{"compound": "Ra2LaFeO6", "space_group": "Fm-3m", "method": "DFT-r2SCAN", "remark": "not the ground state", "enthalpy of formation [eV per atom]": -2.60}
{"compound": "Sc3In2YN6", "space_group": "P2/m", "method": "DFT-PBEsol", "enthalpy of formation [eV per atom]": -1.25}
{"compound": "ScCu9Ga2", "space_group": "R-3m", "method": "DFT-r2SCAN", "enthalpy of formation [eV per atom]": -0.07}
{"compound": "Rb3BiPu3Se8", "space_group": "C2/m", "method": "r2SCAN+rVV10", "enthalpy of formation [eV per atom]": -1.54}
{"compound": "TlBiMgBr6", "space_group": "P-31c", "method": "r2SCAN+rVV10", "enthalpy of formation [eV per atom]": -1.13}
{"compound": "MgHfIrGa", "space_group": "F-43m", "method": "rSCAN", "enthalpy of formation [eV per atom]": -0.61}
{"compound": "MgCdHg2Te4", "space_group": "P-42m", "method": "vdW-DF3-opt2", "enthalpy of formation [eV per atom]": -0.34}
{"compound": "Mg3Rh5B2", "space_group": "P4/mbm", "method": "DFT-r2SCAN", "enthalpy of formation [eV per atom]": -0.60}
{"compound": "Al2LiAgO4", "space_group": "P-6m2", "method": "DFT-r2SCAN", "enthalpy of formation [eV per atom]": -2.51}
{"compound": "Sn2Si", "space_group": "Imma", "method": "DFT-r2SCAN", "enthalpy of formation [eV per atom]": 0.13}
{"compound": "ScRu2Sb2", "space_group": "I4/mmm", "method": "PET-MAD-S 1.6 (machine-learned potential)", "enthalpy of formation [eV per atom]": -0.25}
{"compound": "Ba6AuAs2", "space_group": "C2/m", "method": "r2SCAN+rVV10", "enthalpy of formation [eV per atom]": -0.87}
{"compound": "Ca2HfSe4", "space_group": "I4/mmm", "method": "MACE-MPA-0 (machine-learned potential)", "enthalpy of formation [eV per atom]": -1.51}
{"compound": "Hf5AlC2", "space_group": "P-6m2", "method": "revTPSS", "remark": "doubtful: it includes the strain energy of another functional's geometry", "enthalpy of formation [eV per atom]": -0.68}
{"compound": "Pb2CoSbO6", "space_group": "Fm-3m", "method": "DFT-PBEsol", "enthalpy of formation [eV per atom]": -1.16}
{"compound": "LuNiAl2", "space_group": "Cmcm", "method": "DFT (LDA)", "remark": "doubtful: it includes the strain energy of another functional's geometry", "enthalpy of formation [eV per atom]": -0.66}